Simulation summary

Calculations on MnAlPa2O8 (C2/m) with r2SCAN shifted to the HSE06 gap yield a refractive index along the b axis at 589 nm of 2.10, an index of refraction at 589 nm for light polarized 40° from the c-axis of 2.13 and a principal refractive index at 589 nm (45° from a) of 2.28.

With r2SCAN meta-GGA, we obtain for Pd3Zn4 (R-3m) an unscreened free-carrier plasma energy ħω_p of 6.77 eV, a smallest eigenvalue of the unscreened plasma frequency tensor of 6.59 eV, a lowest volume plasmon energy E_p of 11.55 eV, a plasmonic FOM (−Re ε/Im ε) at 633 nm of 1.1, a solar absorptance α_s (opaque) of 25 % and a visible light transmission (VLT) through a 10 nm film of 39 %.

With r2SCAN meta-GGA, we obtain for Ga3Rh4Ni (R-3m, no. 166) a L* (CIELAB colour) of 78, a CIELAB red-green coordinate a* of 0.00, a b* value of 0.00 and a CIELAB chroma of 0.00.

With HSE06 + SOC, we obtain for free carriers (electrons) in CdAg2GeTeSe3 (Cm, no. 8) a (PF/τ)_max (600 K, abs(S) ≥ 100 μV/K) of 3.3 ×10¹⁰ W/(m K² s) and a (PF/τ)_max (900 K, abs(S) ≥ 100 μV/K) of 6.8 ×10¹⁰ W/(m K² s).

With r2SCAN meta-GGA, we obtain for CrIn3F6 (R-3, no. 148) (remark: the magnetic order is undecided) a magnetic moment of 0.30 μB/atom.

With HSE06 hybrid DFT, we obtain for Ba2CrUO6 (Fm-3m) a calculated E_g of 3.80 eV.

Calculations on C2H8Cl2N4NiS2 (Cc, no. 9) with r2SCAN+rVV10 yield a modulus of rigidity of 7.2 GPa, a Young's modulus of elasticity of 18.8 GPa, a Poisson's ratio (μ) of 0.31, a mass per unit volume of 2.00 g/cc, a bulk modulus of elasticity of 14.6 GPa and a universal anisotropy index (5G_V/G_R + K_V/K_R − 6) of 1.1.

With derived from AMSET without the carriers' screening of phonons (r2SCAN's bands fitted to HSE06's, with spin-orbit coupling), and from the phonons' Boltzmann equation (r2SCAN), we obtain for HgAs4 (P2_12_12_1, no. 19) (temperature: 300) an n-type zT_max at 600 K with κ_lat extrapolated from 300 K of 1.53.

With r2SCAN + SOC, we obtain for holes in AuLaBaO3 (Cmcm, no. 63) a peak τ-scaled power factor σS²/τ at 300 K of 14 ×10¹⁰ W/(m K² s), a peak τ-scaled power factor σS²/τ at 600 K of 20 ×10¹⁰ W/(m K² s) and a peak τ-scaled power factor σS²/τ at 900 K of 21 ×10¹⁰ W/(m K² s).

Calculations on CrZnMg2N4 (I-42m, no. 121) with r2SCAN meta-GGA yield a ΔE_hull of 37 meV/atom, a cohesive energy of 4.08 eV/atom and a mass per unit volume of 3.93 g/cc.

With r2SCAN+rVV10, we obtain for POCl3 (Pnma, no. 62) a bulk modulus of 11 GPa.

With HSE06 + SOC, we obtain for TlSe-type In0.5Ga0.5Se an intrinsic carrier concentration at 300 K of 1.5e+18 cm⁻³, an intrinsic carrier concentration at 600 K of 1e+19 cm⁻³ and an intrinsic carrier concentration at 900 K of 2.5e+19 cm⁻³.

Calculations on Ge2Sb2SeTe4 (010) (Cm, no. 8) (thickness t = 11.8 Å) with HSEsol yield a conduction band minimum below the vacuum level of 3.89 eV.

Calculations on MoRuSi (Pnma) with r2SCAN meta-GGA yield a C44 of 94.5 GPa, a C55 of 126 GPa and a C66 of 124 GPa.

Calculations on Ba3Ge6O9N4 (P3) with r2SCAN meta-GGA (remark: signs depend on the cell's orientation) yield a r51^ion of 0.60 pm/V, a r41^ion of 0.37 pm/V, a r33^ion of 0.14 pm/V, a r22^ion of 0.12 pm/V, a r13^ion of 0.05 pm/V and a r11^ion of 0.15 pm/V.

With r2SCAN meta-GGA, we obtain for Cu3AgF6 (201) (C2/m, no. 12) (top layer 3 F, then AgCu3) a surface energy γ of 0.22 J/m².

Calculations on Rh3Tb2Si5 (C2/c, no. 15) with r2SCAN meta-GGA yield a R at λ = 450 nm of 41 %, a R at λ = 550 nm of 44 %, a R at λ = 633 nm of 46 % and a R at λ = 650 nm of 47 %.

With the RPA on formation and cohesion (on r2SCAN's orbitals), we obtain for Ca4AsBr5 (C2/m, no. 12) a cohesive energy in the random-phase approximation of 3.59 eV/atom.

With r2SCAN meta-GGA, we obtain for Zr2ZnN (R-3m) a closest Zr–N contact distance of 2.27 Å and a closest Zr–Zn contact distance of 2.90 Å.

Calculations on RuNiSc6 (I4/mmm, no. 139) with r2SCAN meta-GGA yield a ΔE_f of -0.26 eV/atom.

With DFT (PBEsol), we obtain for HgBeS2 (Cm, no. 8) (under biaxial strain of +0.75% in the (001) plane) (remark: without LO-TO splitting) a top zone-centre optical mode of 549 cm^-1.

Calculations on Al2Ga2AgCu3Te8 (C2, no. 5) (under biaxial strain of +0.8% in the (001) plane) with HSE06 hybrid DFT yield a calculated smallest direct gap of 0.944 eV, a strain energy E_s of 1.883 meV/atom and a mean in-plane normal stress in the tension-positive convention of -0.231 GPa.

With r2SCAN+rVV10, we obtain for C22H18CuLu2N2O18 (P-1) a 2p orbital population per O atom (occupied states) of 4.7 and an occupied O 2p band centre relative to the VBM of -3.91 eV.

With r2SCAN meta-GGA, we obtain for IrTiLa (P4/nmm, no. 129) a bulk modulus of 102 GPa.

Calculations on Pm-3m TiRu(100) on R3c Ag3AsS3(11-20) with r2SCAN+rVV10 yield a shortest nearest-neighbor distance across the interface of 2.33 Å and an interface dipole of -1.02 eV.

With r2SCAN meta-GGA, we obtain for wurtz-stannite GaCd2AgS4 a softest optical mode frequency at q = 0 (negative if unstable) of 35.94 cm^-1.

Calculations on C6H12N2O6P2Zn2 (P2_1/c, no. 14) with r2SCAN+rVV10 yield a closest H–C contact distance of 1.09 Å, a closest N–C contact distance of 1.48 Å, a closest P–O contact distance of 1.51 Å and a closest Zn–O contact distance of 1.89 Å.

Calculations on Pd3NaSi2 (Imm2, no. 44) with r2SCAN + SOC (remark: The undoped crystal's own electrons and holes change the coefficient by 10 μV/K or more up to 10²¹ per cm³ at 300 K, up to 10²¹ at 600 K and up to 10²¹ at 900 K, and the second set's often at heavier doping and lower temperature too. Those values, of which some even have their sign reversed, hang on the overlap, and on giving electrons and holes the same relaxation time. HSE06 gives these bands no gap) yield an intrinsic electrical conductivity in the a direction divided by the relaxation time at 300 K of 170 ×10¹⁸ per Ω m s, an intrinsic electrical conductivity in the a direction divided by the relaxation time at 600 K of 170 ×10¹⁸ per Ω m s, an intrinsic electrical conductivity in the a direction divided by the relaxation time at 900 K of 170 ×10¹⁸ per Ω m s, an intrinsic b-axis conductivity normalised by the relaxation time τ at 300 K of 210 ×10¹⁸ per Ω m s, an intrinsic b-axis conductivity normalised by the relaxation time τ at 600 K of 210 ×10¹⁸ per Ω m s and an intrinsic b-axis conductivity normalised by the relaxation time τ at 900 K of 210 ×10¹⁸ per Ω m s.

With r2SCAN with HSE06 band edges, we obtain for a v_In center in ordered In0.25Al0.75P (P-43m, no. 215) (growth conditions most conducive to defect formation) (remark: further charges may be stable) a formation energy E_f of the defect with charge +3 for a Fermi level at the top of the valence band of 1.18 eV, a formation energy E_f of the defect with charge +2 for a Fermi level at the top of the valence band of 2.14 eV, a formation energy E_f of the defect with charge +1 for a Fermi level at the top of the valence band of 3.03 eV, a formation energy E_f of the defect with charge 0 for a Fermi level at the top of the valence band of 3.87 eV, a formation energy E_f of the defect with charge -1 for a Fermi level at the top of the valence band of 4.83 eV and a formation energy E_f of the defect with charge -2 for a Fermi level at the top of the valence band of 6.18 eV.

Calculations on free carriers (electrons) in anti-bixbyite trizinc dinitride with HSE06 + SOC yield a Seebeck coefficient at 300 K and a carrier concentration of 1e+18 cm⁻³ of -201 μV K⁻¹ and a Seebeck coefficient at 300 K and a carrier concentration of 1e+19 cm⁻³ of -66 μV K⁻¹.

With HSE12s, we obtain for La2Pd2PBiO2 (P4mm) (at 5 GPa) a calculated E_g of 0.00 eV.

Calculations on the As 3d core level of Ga7AlAs8 (F-43m) (reference: arsenic, in space group 166) with r2SCAN meta-GGA yield an electron binding energy with the valence band edge E_v taken as zero of 40.40 eV, a core-level shift of -1.30 eV, a core-level shift excluding final-state screening of -1.63 eV and a final-state contribution to the CLS of 0.33 eV.